Simulation summary

rhombohedral F₆HgNi in R-3, temperature: 300 by self-consistent phonons (a learned potential corrected by PBEsol, on DFT's structure as the potential relaxed it when warm) → vibrational entropy at 300 K by SCPH in a potential corrected to PBEsol 210.4 J/(mol K), temperature from which it is stable by SCPH in a potential corrected to PBEsol 0.0 K
tetragonal La₃Lu in I4/mmm, temperature: 300 by self-consistent phonons (a learned potential corrected by PBEsol, on DFT's structure as the potential relaxed it when warm) → vibrational entropy at 300 K by SCPH in a potential corrected to PBEsol 219.6 J/(mol K), temperature from which it is stable by SCPH in a potential corrected to PBEsol 0.0 K
Na2LiPr3Cl12 in P3, temperature: 300 by self-consistent phonons (a learned potential corrected by PBEsol, on DFT's structure as the potential relaxed it when warm) → vibrational entropy at 300 K by SCPH in a potential corrected to PBEsol 637 J/(mol K), anharmonicity σ, without zero-point motion, at 300 K by SCPH in a potential corrected to PBEsol 0.44
Ta6NbAl in I212121, temperature: 300 by self-consistent phonons (a learned potential corrected by PBEsol, on DFT's structure as the potential relaxed it when warm) → vibrational entropy at 300 K by SCPH in a potential corrected to PBEsol 289.6 J/(mol K), temperature from which it is stable by SCPH in a potential corrected to PBEsol 0.0 K
tetragonal LiLuO₂ in I4₁/amd, temperature: 300 by self-consistent phonons (a learned potential corrected by PBEsol, on DFT's structure as the potential relaxed it when warm) → vibrational entropy at 300 K by SCPH in a potential corrected to PBEsol 87.6 J/(mol K), temperature from which it is stable by SCPH in a potential corrected to PBEsol 0.0 K
trigonal CuK₂Sr in P-3m1, temperature: 300 by self-consistent phonons (a learned potential corrected by PBEsol, on DFT's structure as the potential relaxed it when warm) → vibrational entropy at 300 K by SCPH in a potential corrected to PBEsol 205.2 J/(mol K)